Computed values

[HSE06] CuBa2O3 [Immm, orthorhombic], N at the O position (N_{O}) (next to 2 Cu), 1 of 15 replaced: density of states within about 0.4 eV of the Fermi level = 0.010 states/eV per atom
[MACE-MPA-0 (machine-learned potential)] PtPu [Cmcm, orthorhombic]: volume = 22.8 Å³ per atom